## SnS₂/WSe₂ bilayer
r2SCAN+rVV10 with HSE06 band edges results
electron barrier from the lower sheet into the upper: -1.350 eV

## CaI₂/WSSe bilayer
r2SCAN+rVV10 with HSE06 band edges results
electron barrier from the lower sheet into the upper: 0.875 eV

## YOBr on CdPSe3
r2SCAN+rVV10 with HSE06 band edges results
electron barrier from the lower sheet into the upper: 1.71 eV

## SrFI/WS₂ bilayer
r2SCAN+rVV10 with HSE06 band edges results
electron barrier from the lower sheet into the upper: 2.02 eV

## SnSb₂Te₄/InSe bilayer
r2SCAN+rVV10 with HSE06 band edges results
electron barrier from the lower sheet into the upper: -0.377 eV